DFT results

r2SCAN+rVV10 run on triclinic O₃SScTa (P1̄) finished: magnetic moment = 0.00 μB/formula unit
r2SCAN+rVV10 run on Y2ScNi2Bi5 (P-4m2) finished: magnetic moment = 0.00 μB/formula unit
SCAN+rVV10 run on cubic H₆Rb₃Re (Fm3̄m) (remark: another spin order may be lower) finished: magnetic moment = 2.0 μB/formula unit
r2SCAN+rVV10 run on tetragonal CsRh₆Te₂ (P4/mmm) (remark: the magnetic order is undecided) finished: magnetic moment = 0.00 μB/formula unit